When Ba3SiN3H (space group Cmce) is calculated with DFT (r2SCAN), the energy above the ground-state hull is 0.0 meV/atom, the cohesive energy (E_coh) is 4.47 eV/atom and the mass per unit volume is 5.33 g cm⁻³.
We ran hybrid DFT (HSE06) on Li substituting for Zn (LiZn) in NaZnP (space group No. 129) and found that its (0/-1) thermodynamic transition level above the valence band edge is 0.04 eV and its (0/-1) thermodynamic transition level below the conduction band edge is 1.73 eV.
When GdNiP (space group P63/mmc) is calculated with DFT (r2SCAN), the D(E) averaged from about 0.4 eV below to about 0.4 eV above EF is 0.373 states/eV per atom, the spin polarization ratio near the Fermi energy is 30.26 % and the max. atomic spin moment ms is 6.856 μ_B.
When KTlHgSnTe4 (space group No. 23) is calculated with r2SCAN+rVV10, the cV(298 K) is 0.182 J g⁻¹ K⁻¹.
When GdAu2Zn3 (space group No. 191) is calculated with DFT (r2SCAN), the total magnetic moment per atom is 1.23 μB per atom.
We ran DFT (r2SCAN) on Sr4AuAg3 (space group Pmm2) and found that its V/N is 31.0 Å3/atom.
We ran DFT (r2SCAN) on CaZn2Ga (space group No. 38) and found that its ħω_p is 4.31 eV, its RMS Fermi velocity is 6.57 ×10⁵ m/s, its ρ·λ is 18.4 ×10⁻¹⁶ Ω m², its lowest Drude plasma frequency is 3.62 eV, its maximum Drude plasma frequency is 5.21 eV and its product of bulk resistivity and mean free path (ρ0λ) along the optimal axis is 12.9 ×10⁻¹⁶ Ω m².
When the (311) surface of Mn3Co2Si (space group No. 227) is calculated with DFT (r2SCAN), the specific surface energy is 2.23 J/m^2.
We ran DFT (r2SCAN) on HfCoZn (space group No. 63) and found that its unscreened free-electron (Drude) plasma energy is 4.59 eV, its smallest eigenvalue of the unscreened plasma frequency tensor is 3.42 eV, its lowest plasmon energy is 15.40 eV, its solar absorptance of an opaque sample is 43 %, its visible transmittance T_vis at a film thickness of 10 nm is 20 % and its width of the hyperbolic frequency range is 0.00 eV.
We ran r2SCAN+rVV10 shifted to the HSE06 gap on Na3PmTb2Se6 (space group C2/m) and found that its refractive index n (λ → ∞) is 2.38, its optical permittivity ε_opt is 5.68, its refractive index at 589 nm is 2.55, its birefringence in the long-wavelength limit is 0.137, its birefringence (λ = 589 nm) is 0.186 and its V-number is 10.
We ran DFT (r2SCAN) on Na3DyBi2S6 (space group No. 12) and found that its V/N is 23.5 Å3/atom.
When V3CoNi4 (space group No. 139) is calculated with DFT (r2SCAN), the elastic tensor component C11 is 278 GPa, the elastic tensor component C12 is 215 GPa, the elastic tensor component C13 is 158 GPa, the elastic tensor component C33 is 364 GPa, the elastic tensor component C44 is 145 GPa and the elastic tensor component C66 is 178 GPa.
When Zr2Cr3Si (space group No. 63) is calculated with DFT (r2SCAN), the elastic tensor component C11 is 236 GPa, the elastic tensor component C12 is 37.8 GPa, the elastic tensor component C13 is 56.1 GPa, the elastic tensor component C22 is 184 GPa, the elastic tensor component C23 is 57.6 GPa and the elastic tensor component C33 is 225 GPa.
We ran DFT (r2SCAN) on Ti3CrIr12 (space group No. 123) and found that its shortest Cr–Ir bond length is 2.68 Å, its distance between nearest iridium atoms is 2.68 Å and its shortest Ti–Ir bond length is 2.69 Å.
When Ba2Ge2Se5 (space group Pnma) is calculated with r2SCAN+rVV10, the band gap pressure coefficient is -71.0 meV/GPa, the theoretical dE_g/d ln V is 2.08 eV, the theoretical aV (lowest direct gap) is 2.15 eV and the bulk modulus B is 29.3 GPa.
We ran DFT-PBE on NaYbS2 (space group No. 166) and found that its formation energy from the elements is -1.57 eV/atom.
When potassium aurate (space group No. 47) (600 K) is calculated with DFT (r2SCAN), the phononic part of the thermal conductivity for heat flow along the crystallographic a axis is 13 W/m-K, the lattice contribution to the b-axis thermal conductivity is 0.99 W/m-K and the lattice thermal conductivity along the c axis is 1.3 W/m-K.
When Mg2CrO2(BO3) (space group No. 55) is calculated with r2SCAN+U, the mh* along c is 1.8 m_0.
We ran hybrid DFT (HSE06) on CaFePtSi2 (space group I-4m2) and found that its V/N is 16.0 Å3/atom.
When monocalcium aluminate (space group No. 14) is calculated with DFT (r2SCAN), the single-axis rms displacement u_rms (Ca, 298 K) is 0.093 Å, the single-axis rms displacement u_rms (Al, 298 K) is 0.071 Å and the single-axis rms displacement u_rms (O, 298 K) is 0.092 Å.
We ran hybrid DFT (HSE06) on CsAuI2Br (space group I4/mmm) and found that its theoretical electronic band gap is 0.76 eV.
When Nb2S (space group No. 129) is calculated with rVV10, the lowest zone-center optical phonon frequency (negative if imaginary) is 69.47 cm^-1.
When Ag2S3 (space group No. 43) is calculated with HSE06 with spin–orbit coupling, the intrinsic electrical conductivity divided by the relaxation time at 900 K is 0.00016 ×10¹⁸ per Ω m s.
When RhTe6Br3 (space group No. 167) is calculated with r2SCAN+rVV10, the electron DOS effective mass is 1.2 m_0, the CB effective density of states at 300 K is 3.1e+19 cm^-3, the energy offset of the second conduction band from the first is 0.00 eV, the effective mass of a hole (m*h) is 0.92 m_0, the density of states effective mass of holes is 1.5 m_0 and the effective DOS Nv (T = 300 K) is 4.4e+19 cm^-3.
When a neutral O vacancy in GaSiO3 (space group P-31m) (O-rich) is calculated with DFT (r2SCAN), the E_form is 5.99 eV.
When CaCuF4 (space group No. 30) is calculated with r2SCAN shifted to the HSE06 gap, the refractive index n along [100] at λ = 589 nm is 1.52, the refractive index along the b axis at 589 nm is 1.52 and the index of refraction for c-polarized light (589 nm) is 1.50.
We ran DFT (r2SCAN) on Ba3SmRu2O9 (space group No. 194) and found that its Vzz at the Ru nucleus is -9.86 ×10²¹ V/m², its η of the EFG at Ru is 0.08, its Ru NQCC (absolute value) is 110 MHz and its maximum ruthenium nuclear quadrupole resonance (NQR) frequency is 32.9 MHz.
We ran DD-RSH-CAM on a neutral Mg vacancy (VMg) in Mg2Ga3AlO8 (space group No. 12) (cell size N_atoms = 28) and found that its theoretical highest occupied to lowest unoccupied eigenvalue gap is 2.926 eV, its total spin magnetic moment of the cell is 2 μ_B and its max. atomic spin moment ms is 0.771 μ_B.
We ran MACE-MPA-0 (machine-learned potential) on Ga2CuAgO4 (space group No. 187) and found that its bulk modulus is 134 GPa.
When amorphous Si58C19H16O7 (ρ = 2.481 g/cm³) is calculated with r2SCAN+rVV10 (remark: a learned potential made the glass), the Cahill-Pohl minimum thermal conductivity at 300 K is 1.3 W/m-K, the high-temperature minimum thermal conductivity (Cahill model) is 1.8 W/m-K, the longitudinal wave velocity is 8.26 km s⁻¹ and the transverse sound speed cT is 4.80 km s⁻¹.
When I4/mmm In(110) on Pm-3m YbIn(100) is calculated with r2SCAN+rVV10, the work of separation W_sep is 1.81 J/m^2, the minimum distance across the interface d_min is 3.13 Å and the work function difference (In minus YbIn) is 1.11 eV.
We ran DFT (r2SCAN) on Co5Ir (space group No. 12) and found that its avg. Bader charge (Co) is 0.17 e and its avg. Bader charge (Ir) is -0.85 e.